LDA run on CsO3Br (R3m, No. 160) finished: volume per atom = 17 Å³/atom
r2SCAN+rVV10 run on TaNS (R-3m, No. 166) finished: magnitude of CQ(N) = 0.361 MHz, highest nuclear quadrupole resonance frequency of nitrogen = 0.270 MHz, S-site Vzz = -2.79 ×10²¹ V/m², S quadrupolar asymmetry parameter ηQ = 0.00, magnitude of CQ(S) = 4.68 MHz, highest nuclear quadrupole resonance frequency of sulfur = 2.34 MHz
r²SCAN run on CaInF3 (R3m, No. 160) finished: electron Fröhlich parameter αe = 3.10, electron polaron binding energy = 136 meV, electron polaron effective mass = 1.0 m0, Fröhlich polaron coupling constant for holes = 5.98, mean energy of the longitudinal polar phonons = 42 meV
r²SCAN run on Sr4IrIn (C2/c) finished: (ρλ)_max (worst transport axis) = 66.6 ×10⁻¹⁶ Ω m²